Calculated properties

When cubic InAuHf (F$\bar{4}$3m) is calculated with r²SCAN, the energy above the convex hull is 0.0 meV atom⁻¹, the atomization energy per atom is 4.58 eV atom⁻¹, the density ρ is 12.25 g/cm3 and the energy of formation including the spin-orbit interaction is -0.561 eV atom⁻¹.
When orthorhombic PaIn$_{2}$BaCl$_{8}$ (Pmmm) is calculated with r²SCAN+rVV10, the energy above the convex hull is 49 meV atom⁻¹, the atomization energy per atom is 4.07 eV atom⁻¹, the density ρ is 4.06 g/cm3 and the energy of formation including the spin-orbit interaction is -1.989 eV atom⁻¹.
When Co-Cl boracite (Co$_{3}$B$_{7}$O$_{13}$Cl) (R3c) is calculated with r²SCAN+U, the energy above the convex hull is 0.0 meV atom⁻¹ and the density ρ is 3.71 g/cm3.
When SrBe6ON4 (C2/c) is calculated with r²SCAN, the energy above the convex hull is 0.0 meV atom⁻¹, the atomization energy per atom is 5.40 eV atom⁻¹ and the density ρ is 3.57 g/cm3.